[DFT-r2SCAN] PbAg₂Se₂ (P-3m1): polycrystalline shear modulus in the Voigt-Reuss-Hill approximation = 18.29 GPa, isotropic Young's modulus in the Voigt–Reuss–Hill (VRH) scheme = 49.59 GPa, elastic tensor component C11 = 81.39 GPa, elastic tensor component C12 = 44.91 GPa, elastic tensor component C13 = 44.96 GPa